Simulation summary

r²SCAN gives Rh2SiSb [Pmc21] a nearest-neighbour bond length d(Rh–Si) of 2.31 angstrom and a nearest-neighbour bond length d(Rh–Sb) of 2.59 angstrom.

r²SCAN gives CaCu5 [R32] a reflectivity at 450 nm of 50 %, a reflectivity at 550 nm of 49 %, a reflectivity at 633 nm of 56 % and a reflectivity at 650 nm of 59 %.

r²SCAN predicts that Ti3PdC2 [P63/mmc, hexagonal] has an E_form of -0.87 eV/atom.

r²SCAN gives La2YRh4Sn3 [P-4m2, tetragonal] a density ρ of 8.39 g/cm^3.

r2SCAN+rVV10 gives Bi2ZnO4 [C2/m] a centroid of the Bi-projected phonon DOS of 107 cm⁻¹, a centroid of the Zn-projected phonon DOS of 156 cm⁻¹ and a centroid of the O-projected phonon DOS of 371 cm⁻¹.

HSE06+SOC predicts that holes in In2AlF9 [P321, trigonal] has a (S²σ/τ)_max at T = 300 K of 28 ×10¹⁰ W/(m K² s), a (S²σ/τ)_max at T = 600 K of 32 ×10¹⁰ W/(m K² s) and a (S²σ/τ)_max at T = 900 K of 31 ×10¹⁰ W/(m K² s).

r2SCAN with HSE06 band edges predicts that antisite C on the B sublattice in CaB2C2 [I4/mcm, tetragonal] (optimal growth conditions for forming the defect) has a formation energy (E_F = E_g/2) of 0.14 eV.

r2SCAN+rVV10 with HSE06 band edges predicts that Ag(111) (Fm-3m) deposited on CaMg2N2(0001) (P-3m1) (remark: this method failed a lab check: a barrier's change between two metals on one substrate) has a Schottky barrier to the conduction band of 2.52 eV and a Schottky barrier to the valence band of 0.79 eV.

HSE06+D3 gives CB4Cl6O [R3m, rhombohedral] (at 0.5 GPa) a (V − V_0)/V_0 of -6.544 %.

r²SCAN gives Ag2CdSiO4 [I-42m, tetragonal] (same cell size and shape as Ag2ZnSiO4) a theoretical direct gap E_g,dir of 1.032 eV.

r2SCAN+rVV10 gives amorphous Ta23.4Sr6.6Hf1.6O68.4 (remark: a learned potential made the glass) a density ρ of 7.284 g/cm^3, a Young's modulus of elasticity of 86.876 GPa, a mean coordination of the cations of 6.133, an average bond length of 2.146 angstrom and a formation energy relative to the pure elements of -3.167 eV/atom.

r2SCAN with HSE06 band edges gives the diamond(100)–NbCr2 interface (remark: this method failed its lab check) a Schottky barrier to the conduction band of 3.96 eV and a Schottky barrier to the valence band of 1.34 eV.

r2SCAN+rVV10 with HSE06 band edges predicts that BaTiO3(11-20) (R3m) deposited on InGaAs2(100) (P-4m2) [zincblende (110)] has a ΔE_v (film relative to the substrate) of -3.90 eV and a ΔE_c (film relative to the substrate) of -0.791 eV.

GGA-PBEsol predicts that Li-site Pt (next to 1 As, 3 Li and 2 Sb) in Cs2Li4AsSb [Pmm2, orthorhombic] (substituted fraction x = 1/16) (remark: doubtful) has a theoretical largest energy gap near the Fermi level of 0.210 eV.

HSE gives RbTlSe3 [Cmc21, orthorhombic] a theoretical E_g^dir of 1.23 eV, a bandgap calculated with spin–orbit coupling (SOC) of 1.19 eV and a theoretical minimum direct band gap with spin-orbit coupling of 1.20 eV.

r²SCAN gives a (010)-oriented surface of Zr3TaTc4C4 [Pma2, orthorhombic] a WF of 4.09 eV.